First-principles data

orthorhombic Sc$_5$Pd$_4$Ge$_6$ in Immm, no. 71 by DFT (r2SCAN) → mean Bader basin volume V$_{Bader}$ of Sc 11.5 Å³, mean Bader basin volume V$_{Bader}$ of Pd 20.5 Å³, mean Bader basin volume V$_{Bader}$ of Ge 20.5 Å³
trigonal BaMgZnBi$_2$ in P3m1, no. 156 by r²SCAN+rVV10 → mean Bader basin volume V$_{Bader}$ of Ba 29.6 Å³, mean Bader basin volume V$_{Bader}$ of Mg 8.0 Å³, mean Bader basin volume V$_{Bader}$ of Zn 21.8 Å³, mean Bader basin volume V$_{Bader}$ of Bi 50.5 Å³